[r²SCAN+U] orthorhombic VWO₄ in Cmmm: volume of the unit cell = 131.0 Å³, number of formula units Z = 2
[vdW-DF3-opt1] triclinic C₄H₁₂F₄O₂Te₂Sn₂ in P1̄: volume of the unit cell = 315.4 Å³, number of atoms in the cell = 26
[PBEsol] orthorhombic Ti₂VGe₆ in C222: volume of the unit cell = 270.5 Å³, number of formula units Z = 2
[r²SCAN+rVV10] orthorhombic RbLiNp₂Se₄ in Cmcm: volume of the unit cell = 906.9 Å³, number of atoms in the cell = 32, volume per atom = 28.34 Å³
[PBE] NbTa2Ge2Si4 in C2: volume of the unit cell (18 atoms) = 274.9 Å³
[PBEsol] monoclinic SrPt₂InSb in P2₁/m: volume of the unit cell = 227.2 Å³, number of atoms in the cell = 10
[PBEsol] RhTe in P63/mmc: volume of the unit cell = 77.96 Å³, number of atoms in the cell = 4
[r²SCAN+rVV10] MoMn3AlAs4 in Cm: volume of the unit cell = 319.9 Å³, number of atoms in the cell = 18, volume per atom = 17.77 Å³
[CHGNet 0.3.0 (machine-learned potential)] wurtzite zinc sulfide in P6₃mc: volume of the unit cell (4 atoms) = 81.13 Å³
[r2SCAN] monoclinic Ca₂PdP₃ in P2₁/c: volume of the unit cell = 483.8 Å³, number of formula units Z = 4
[EAM (force field)] tetragonal Co₅Mo₃ in P4/mmm (remark: doubtful: it relaxed to a cell whose proportions differ from the given one's by over 8%): volume of the unit cell (8 atoms) = 104.6 Å³
[PET-OMat-S (machine-learned potential)] orthorhombic zinc monoarsenide: volume of the unit cell (16 atoms) = 322.1 Å³, volume per atom = 20.13 Å³
[PBEsol] orthorhombic CdInAlO₄ in Imma: volume of the unit cell = 338.1 Å³, number of atoms in the cell = 28
[r2SCAN] trigonal Ba₃In₂PaO₉ in P3̄m1: volume of the unit cell = 235.7 Å³, number of atoms in the cell = 15
[r2SCAN] rhombohedral Rh₂Pb₃ in R3̄c: volume of the unit cell (hexagonal axes, 30 atoms) = 712.8 Å³
[r²SCAN+U] La3TaV2O9 in P21/c: volume of the unit cell (60 atoms) = 776.4 Å³
[r2SCAN] Zn2Si2SbPAs2 in C2: volume of the unit cell = 354.2 Å³, number of formula units Z = 2
[r2SCAN] tetragonal FeGeOTe in P4/nmm: volume of the unit cell = 146.2 Å³, number of atoms in the cell = 8, volume per atom = 18.28 Å³
[r2SCAN] seifertite (silica) in Pbcn: volume of the unit cell (12 atoms) = 91.92 Å³
[HSE06] Al2C in P63/mmc: volume of the unit cell = 78.32 Å³, number of formula units Z = 2, volume per atom = 13.05 Å³
[PET-MAD-S 1.6 (machine-learned potential)] trigonal cadmium hexafluorozirconate (CdZrF₆) in P3̄1c: volume of the unit cell = 250.0 Å³, number of formula units Z = 2
[r2SCAN] triclinic Ag₂AuBr₆ in P1̄: volume of the unit cell = 572.9 Å³, number of formula units Z = 2
[HSE06] Lu6Ge4O17 in P2/c: volume of the unit cell = 739.3 Å³, number of formula units Z = 2
[r²SCAN+U] monoclinic BaNi₂HfO₆ in C2/m: volume of the unit cell = 480.0 Å³, number of formula units Z = 4
[r2SCAN] Ra2Zr6N9 in P21/c: volume of the unit cell (34 atoms) = 527.3 Å³
[optB88-vdW] tetradymite-type Hf₂PTe₂: volume of the unit cell (hexagonal axes, Z = 3) = 382.3 Å³
[r2SCAN] hexagonal CaCdPb in P6̄2m: volume of the unit cell (Z = 3) = 249.8 Å³, volume per atom = 27.75 Å³
[r²SCAN+D3] monoclinic aluminum molybdate (remark: D3 may have made this false): volume of the unit cell = 1977 Å³, number of atoms in the cell = 136
[r2SCAN] hexagonal SrMgCd in P6̄2m: volume of the unit cell (Z = 3) = 274.1 Å³
[HSE06+D3] monoclinic AgTcCl₆ in C2: volume of the unit cell (16 atoms) = 357.4 Å³
[r2SCAN] CaCu4In in F-43m: volume of the unit cell = 372.7 Å³, number of atoms in the cell = 24
[r²SCAN+rVV10] Si2CGe in P-6m2: volume of the unit cell = 83.35 Å³, number of atoms in the cell = 4